First-principles data

1. alpha-quartz O₂Si (No. 154), N–Cu defect pair (N_O–Cuᵢ): r2SCAN meta-GGA metastable (-1/0) acceptor level above the valence band 6.43 eV
2. tetragonal GeO₂, As–Sb defect pair (As_Ge–Sb_Ge): r2SCAN meta-GGA metastable (+1/+2) double donor level above the valence band 2.41 eV, metastable (0/+1) donor level above the valence band 2.14 eV
3. ordered Hf₀.₅Zr₀.₅O₂ (No. 7), Si–Sr defect pair (Si_Hf–Sr_Hf), an ordered alloy: r2SCAN meta-GGA (remark: the host may rearrange around Si_Hf–Sr_Hf(0)) metastable (-1/0) acceptor level above the valence band 0.91 eV
4. MgO, vacancy–vacancy defect pair (V_Mg–V_Mg): r2SCAN meta-GGA (remark: v_Mg–v_Mg(0) can rearrange into a lower defect; the host may rearrange around v_Mg–v_Mg(0)) metastable (-1/0) acceptor level above the valence band 0.23 eV
5. hexagonal BN, B-site Al (Al_B): r2SCAN meta-GGA (remark: some electrons of Al_B(-2) may be the host's own) metastable (-2/-1) double acceptor level above the valence band 4.61 eV
6. alpha-OSn, Y–Y defect pair (Y_Sn–Y_Sn): HSE06 hybrid DFT metastable (+1/+2) double donor level above the valence band 0.46 eV, metastable (0/+1) donor level above the valence band 0.32 eV
7. corundum (Al₂O₃), La–Si defect pair (La_Al–Si_Al): r2SCAN meta-GGA (remark: some electrons of La_Al–Si_Al(-3) may be the host's own) metastable (-3/-2) triple acceptor level above the valence band 6.71 eV
8. β-Si3N4 (P63/m), C on Si's site next to interstitial O: r2SCAN meta-GGA (remark: C_Si–O_i can rearrange into a lower defect) metastable (-2/-1) double acceptor level above the valence band 1.64 eV, metastable (-3/-2) triple acceptor level above the valence band 4.89 eV
9. HfO₂ (No. 29), Sr–Ta defect pair (Sr_Hf–Ta_Hf): HSE06 hybrid DFT (remark: some electrons of Sr_Hf–Ta_Hf(-4) may be the host's own) metastable (-4/-3) transition level above the valence band 5.35 eV, metastable (-4/-3) transition level below the conduction band 0.73 eV
10. AsGa, Cu–vacancy defect pair (Cu_Ga–V_As): HSE06 hybrid DFT (remark: the host may rearrange around Cu_Ga–v_As(-3)) metastable (-3/-2) triple acceptor level above the valence band 1.29 eV, metastable (-3/-2) triple acceptor level below the conduction band 0.06 eV
11. Ge, In–F defect pair (In_Ge–Fᵢ): HSE06 hybrid DFT metastable (-2/-1) double acceptor level above the valence band 0.19 eV, metastable (-2/-1) double acceptor level below the conduction band 0.56 eV